hexagonal Pt5Al [P-62m] by mBEEF → density of states within about 0.4 eV of the Fermi energy 0.956 states/eV per atom
triclinic SrMo(PO4)2 [P-1] by r2SCAN+U → cell volume per atom 13.6 Å^3/atom